With r2SCAN, quasi-harmonic to first order, at constant pressure, with the electrons' part, if any, we obtain for BeGeN2 (Pna21) a r2SCAN-calculated heat capacity Cp at 300 K of 58.8 J/(mol K). With r2SCAN, quasi-harmonic to first order, at constant pressure, with the electrons' part, if any, we obtain for CaHgO2 (R-3m) a r2SCAN-calculated heat capacity Cp at 300 K of 84.0 J/(mol K). Calculations on Y3Cu5 (Cmcm) with r2SCAN, quasi-harmonic to first order, at constant pressure, with the electrons' part, if any yield a r2SCAN-calculated heat capacity Cp at 300 K of 200.8 J/(mol K). Calculations on NaNbO2 (P63/mmc) with r2SCAN+rVV10, quasi-harmonic to first order, at constant pressure, with the electrons' part, if any yield a r2SCAN-calculated heat capacity Cp at 300 K of 77.6 J/(mol K). With r2SCAN+rVV10, quasi-harmonic to first order, at constant pressure, with the electrons' part, if any, we obtain for La3AlO (Pm-3m) a r2SCAN-calculated heat capacity Cp at 300 K of 120.0 J/(mol K). With r2SCAN, quasi-harmonic to first order, at constant pressure, with the electrons' part, if any, we obtain for beta-ZrSi (Cmcm) a r2SCAN-calculated heat capacity Cp at 300 K of 44.6 J/(mol K). With r2SCAN, quasi-harmonic to first order, at constant pressure, with the electrons' part, if any, we obtain for HfZr2C3 (Immm) a r2SCAN-calculated heat capacity Cp at 300 K of 115.2 J/(mol K). Calculations on Gd2Ni7 (R-3m) with r2SCAN, quasi-harmonic to first order, at constant pressure, with the electrons' part, if any yield a r2SCAN-calculated heat capacity Cp at 300 K of 220.5 J/(mol K). Calculations on MnGeO4 (Cmmm) with r2SCAN, quasi-harmonic to first order, at constant pressure, with the electrons' part, if any yield a r2SCAN-calculated heat capacity Cp at 300 K of 103.2 J/(mol K). With r2SCAN, quasi-harmonic to first order, at constant pressure, with the electrons' part, if any, we obtain for ZnAlAsS (R3m) a r2SCAN-calculated heat capacity Cp at 300 K of 89.6 J/(mol K). Calculations on YZrFe4 (F-43m) with r2SCAN, quasi-harmonic to first order, at constant pressure, with the electrons' part, if any yield a r2SCAN-calculated heat capacity Cp at 300 K of 142.8 J/(mol K). Calculations on Ti2NbAu2B4 (P-3) with r2SCAN, quasi-harmonic to first order, at constant pressure, with the electrons' part, if any yield a r2SCAN-calculated heat capacity Cp at 300 K of 169.2 J/(mol K). With r2SCAN, quasi-harmonic to first order, at constant pressure, with the electrons' part, if any, we obtain for NaMgScWO6 (P21) a r2SCAN-calculated heat capacity Cp at 300 K of 192 J/(mol K). Calculations on Cu2MgHfO4 (P2/m) with r2SCAN, quasi-harmonic to first order, at constant pressure, with the electrons' part, if any yield a r2SCAN-calculated heat capacity Cp at 300 K of 157.6 J/(mol K). Calculations on CaPt3O6 (Cmmm) with r2SCAN, quasi-harmonic to first order, at constant pressure, with the electrons' part, if any yield a r2SCAN-calculated heat capacity Cp at 300 K of 185 J/(mol K). Calculations on CoNiB (P4/mbm) with r2SCAN, quasi-harmonic to first order, at constant pressure, with the electrons' part, if any yield a r2SCAN-calculated heat capacity Cp at 300 K of 63.6 J/(mol K).